Simulation summary

Formula, Symmetry, Case, Functional, net spin moment [Bohr magnetons per atom]
Co7Al, Fm-3m, +1.5% uniaxial strain along [001], DFT (PBEsol), 1.2